{"formula": "Ca in 400 nm of Ga21In15N36, doped to 3e16 cm⁻³", "xc": "HSE06 with charge correction, band edges from PBE+U shifted to HSE06", "defect level above the VBM [eV]": 0.4775}
{"formula": "FeBa₂GeO₆", "sg": "R3̄m, No. 166", "xc": "r²SCAN+U", "E_form [eV per atom]": -2.37}
{"formula": "BaRu2O6", "sg": "Amm2", "xc": "r²SCAN", "density [g/cm3]": 5.91, "cohesive energy [eV per atom]": 5.11}
{"formula": "B1 CsH", "xc": "DD-r²SCANH with spin-orbit coupling", "calculated energy band gap [eV]": 4.71, "measured": "band gap = 4.4 eV (at zero pressure)"}
{"formula": "CrMnLi₂O₄", "sg": "P1̄, No. 2", "case": "double counting: following, kelvin: 600", "xc": "PBEsol+DMFT at 600 K, paramagnetic", "DMFT band gap in the paramagnetic phase [eV]": 1.9, "largest long-lived local moment of the paramagnet along a single axis from dynamical mean-field theory [Bohr magnetons]": 3.9, "highest DMFT-calculated instantaneous local moment along the quantization axis [Bohr magnetons]": 3.95}
{"formula": "LiMn2GaO6", "sg": "P31c", "xc": "r²SCAN+U", "density [g/cm3]": 5.02}
{"formula": "Tl₆Zn₄PtS₄", "sg": "P3m1, No. 156", "xc": "r²SCAN, for the best-conducting or the mean polarisation", "remark": "above a zero of ε1 at 3.44 eV that is too damped to count", "lowest plasmon energy for the most conductive or the average polarisation [eV]": 11.84}
{"formula": "L10 PdAg", "xc": "PBE", "calculated energy band gap [eV]": 0.00}
{"formula": "CoRh3S8", "sg": "R-3", "xc": "r²SCAN", "maximum magnetic moment on an individual atom [Bohr magnetons]": 1.73, "magnetization [T]": 0.15, "absolute value of the spin polarization at EF [%]": 19, "energy advantage of parallel spin alignment over the best alternative arrangement [meV per magnetic atom]": 12.7}
{"formula": "BeCoLaSi₂", "sg": "I4̄m2, No. 119", "xc": "r²SCAN", "maximum magnetic moment on an individual atom [Bohr magnetons]": 1.17, "magnetization [T]": 0.00, "absolute value of the spin polarization at EF [%]": 0.0, "energy advantage of parallel spin alignment over the best alternative arrangement [meV per magnetic atom]": -42.9}
{"formula": "MAX-phase Ti₂CGe", "xc": "PBEsol", "mean atomic volume [Å³/atom]": 13.0}
{"formula": "ordered Na₀.₅Li₀.₅Cl", "sg": "P4/mmm, No. 123", "xc": "PBE+D3(BJ)", "mean atomic volume [Å³/atom]": 19.1}